DFT (r2SCAN) run on Dy2O3 in R-3 (remark: 4f moments left out) finished: total spin moment per formula unit = 0.00 μB
DFT (LDA) run on Cs2SeI4 in I4/mmm, no. 139 finished: total spin moment per formula unit = 0.00 μB
DFT (r2SCAN) run on NbBeGe in Pnma finished: total spin moment per formula unit = 0.00 μB
PBE+U run on RbLiVO3 in Cmcm, no. 63 (remark: another spin order may be lower) finished: total spin moment per formula unit = 1.00 μB
SCAN run on RuNi2Cu5 in C2/m, no. 12 (remark: another spin order may be lower) finished: total spin moment per formula unit = 2.67 μB
PBEsol+SOC run on antiperovskite Mn4N finished: total spin moment per formula unit = 11.60 μB
DFT (r2SCAN) run on Ta3IrGe2C in Fd-3m, no. 227 finished: total spin moment per formula unit = 0.00 μB
DFT-PBEsol run on Ca4PdCd3 in Im-3m finished: total spin moment per formula unit = 0.00 μB